At the r2SCAN+rVV10 level, tetragonal BeNH (space group P4/nmm, No. 129) shows a V/N of 7.1 Å³/atom.

At the r2SCAN+rVV10 level, amorphous AlHfSiON (29 at.% Al, 9.1 at.% Hf, 3.3 at.% Si, 38.6 at.% O and 19.9 at.% N) (remark: a learned potential made the glass) shows a Cahill-Pohl lower limit to the thermal conductivity at 300 K of 1.3 W/(m·K), a Cahill-Pohl lower limit to the thermal conductivity at high T of 1.5 W/(m·K), a longitudinal acoustic velocity of 6.70 km/s and a transverse acoustic velocity of 3.64 km/s.

According to r2SCAN+rVV10, amorphous aluminum silicon oxide (Si/(Al+Si) = 0.35) (remark: a learned potential made the glass; this method failed its lab check; its conductivities tend to be low) has a κAF(300 K) of 1.19 W/(m·K) and a thermal diffusivity (300 K) of 0.542 mm²/s.

At the r2SCAN level, monoclinic UMoO6 (space group P21/c, No. 14) shows an elastic modulus c11 of 101 GPa, an elastic modulus c12 of 2.9 GPa, an elastic modulus c13 of 12.0 GPa, an elastic modulus c22 of 16.5 GPa, an elastic modulus c23 of 4.9 GPa and an elastic modulus c33 of 53.1 GPa.

According to r2SCAN, triclinic Rb2CdPu3O12 (space group P1, No. 1) has a mh at 16° to the (100) plane normal of 11 m_e and a [01−1] hole mass of 31 m_e.

At the r2SCAN+rVV10 with HSE06 band edges level, the F-43m CdSe (110)/Pm-3m BaSnO3 (100) heterojunction shows a valence band lineup (CdSe measured from BaSnO3) of 2.00 eV and a conduction band lineup (CdSe measured from BaSnO3) of 0.807 eV.

According to r2SCAN, hexagonal CaZnSn (space group P63mc, No. 186) has a calculated E_gap of 0.00 eV.

According to r2SCAN with HSE06 band edges, S at the F position in tetragonal BaSr2F6 (space group I4/mmm, No. 139) (site 4d at 0 0.5 0.25, in the growth that favours it most) (remark: further charges may be stable) has an E_form (EF at midgap) of 3.14 eV.